Calculated properties

monoclinic magnesium zinc sulfide Mg2ZnS3 (Cc, #9) / strained cells' stresses (r2SCAN+rVV10) / longitudinal modulus, as AMSET was given it: 99 GPa
tetragonal barium zirconium nitride BaZrN2 (P4/nmm, #129) / strained cells' stresses (r2SCAN) / longitudinal modulus, as AMSET was given it: 164 GPa
monoclinic ordered Mg0.4Cd0.2Zn0.4Se (C2, #5), temperature: 900, bands: hse06, carriers: electrons, doping: 19 / strained cells' stresses (r2SCAN) / longitudinal modulus, as AMSET was given it: 83 GPa
cubic lithium bismuthide, temperature: 300, bands: hse06, carriers: electrons, doping: 19 / strained cells' stresses (r2SCAN+rVV10) / longitudinal modulus, as AMSET was given it: 63 GPa
orthorhombic calcium tin fluoride Ca3SnF2 (Pnma, #62), temperature: 600, bands: hse06, carriers: holes, doping: 19 / strained cells' stresses (r2SCAN) / longitudinal modulus, as AMSET was given it: 83 GPa
orthorhombic magnesium silicon nitride / strained cells' stresses (r2SCAN) / longitudinal modulus, as AMSET was given it: 342 GPa
monoclinic magnesium zinc oxide Mg5ZnO6 (C2/m, #12) / strained cells' stresses (r2SCAN) / longitudinal modulus, as AMSET was given it: 333 GPa
cubic Na3TeF (Pm-3m, #221), temperature: 900, carriers: holes, doping: 19 / strained cells' stresses (r2SCAN+rVV10) / longitudinal modulus, as AMSET was given it: 68 GPa
Sr4ZrN4 (P-1) / strained cells' stresses (r2SCAN+rVV10) / longitudinal modulus, as AMSET was given it: 119 GPa
orthorhombic scandium gallium sulfide ScGaS3 (Cmc21, #36), temperature: 900, carriers: electrons, doping: 19 / strained cells' stresses (r2SCAN+rVV10) / longitudinal modulus, as AMSET was given it: 69 GPa
MgCd3Sb8 (C222), temperature: 600, bands: hse06, carriers: holes, doping: 19 / strained cells' stresses (r2SCAN+rVV10) / longitudinal modulus, as AMSET was given it: 56 GPa
tetragonal Li2CaGeO4 (lithium calcium germanate) (I-42m, #121) / strained cells' stresses (r2SCAN+rVV10) / longitudinal modulus, as AMSET was given it: 172 GPa